Computed values

- In7Co11Mg2 [P2/m, no. 10]: DFT-PBE (remark: another spin order may be lower) total magnetic moment 13.24 μB/formula unit
- H4MnNBr3 [P63, no. 173]: DFT-HSE06 (remark: not the ground state) total magnetic moment 5.00 μB/formula unit
- CuCo [Pm-3m, no. 221]: WC (remark: another spin order may be lower) total magnetic moment 1.47 μB/formula unit
- GaZnHgCuTe4 [I-4, no. 82]: DFT-r2SCAN total magnetic moment 0.00 μB/formula unit
- Al9Cr3Si [P63/mmc, no. 194]: DFT-PBE total magnetic moment 0.00 μB/formula unit
- MnAg8Cu2 [C2/m]: DFT-HSE06 (remark: another spin order may be lower) total magnetic moment 4.56 μB/formula unit
- Ta3V3Pt2 [Pmm2]: DFT-r2SCAN total magnetic moment 0.57 μB/formula unit
- Al5Lu4Eu2 [I4/mmm, no. 139]: DFT-r2SCAN total magnetic moment 14.83 μB/formula unit
- SrFeO4 [I41/amd]: DFT-HSE06 total magnetic moment 0.00 μB/formula unit
- Co3RuGeSi3 [R3, no. 146]: r2SCAN+rVV10 (remark: another spin order may be lower) total magnetic moment 1.22 μB/formula unit
- AuKBr4 [I4/mcm, no. 140]: r2SCAN+rVV10 total magnetic moment 0.00 μB/formula unit
- Cu3MgCa2 [P63/mmc, no. 194]: DFT-PBEsol total magnetic moment 0.00 μB/formula unit